Calculated properties

According to r²SCAN, the zirconium iron palladium antimonide Zr$_{2}$FePdSb$_{2}$ (I-42d) (remark: signs depend on the cell's orientation) has a piezoelectric coefficient e14 of 0.47 C/m² and a piezoelectric coefficient e36 of 0.82 C/m².

According to r²SCAN, the scandium aluminum oxide Sc$_{3}$AlO$_{6}$ (Cmc2$_{1}$) (remark: signs depend on the cell's orientation) has a piezoelectric coefficient e15 of 0.44 C/m², a piezoelectric coefficient e24 of 0.51 C/m², a piezoelectric coefficient e31 of -0.12 C/m², a piezoelectric coefficient e32 of -0.33 C/m² and a piezoelectric coefficient e33 of 0.59 C/m².

According to r²SCAN, Cu2HgSiSeS3 (Cm) (remark: signs depend on the cell's orientation) has a piezoelectric coefficient e31 of 0.15 C/m², a piezoelectric coefficient e32 of 0.08 C/m², a piezoelectric coefficient e33 of 0.07 C/m² and a piezoelectric coefficient e35 of 0.02 C/m².

According to r²SCAN, CaZn2Ti2O7 (Imm2) (remark: signs depend on the cell's orientation) has a piezoelectric coefficient e15 of 0.83 C/m², a piezoelectric coefficient e24 of 0.81 C/m², a piezoelectric coefficient e31 of -0.11 C/m², a piezoelectric coefficient e32 of 0.27 C/m² and a piezoelectric coefficient e33 of 1.42 C/m².

According to r²SCAN+rVV10 and r²SCAN, ordered Mg$_{0.25}$Hg$_{0.75}$Te (Pmn2$_{1}$) (remark: signs depend on the cell's orientation) has a piezoelectric coefficient e15 of -0.08 C/m², a piezoelectric coefficient e24 of -0.08 C/m², a piezoelectric coefficient e31 of -0.12 C/m², a piezoelectric coefficient e32 of -0.12 C/m² and a piezoelectric coefficient e33 of 0.07 C/m².

At the r²SCAN+U+rVV10 and PBEsol+U level, W6PCl17 (C2) (remark: signs depend on the cell's orientation) shows a piezoelectric coefficient e34 of 0.05 C/m² and a piezoelectric coefficient e36 of 0.04 C/m².

According to r²SCAN+rVV10 and r²SCAN, ordered AuSe$_{0.5}$S$_{0.5}$ (Cm) (remark: signs depend on the cell's orientation) has a piezoelectric coefficient e31 of -0.09 C/m², a piezoelectric coefficient e32 of -0.02 C/m², a piezoelectric coefficient e33 of -0.11 C/m² and a piezoelectric coefficient e35 of -0.11 C/m².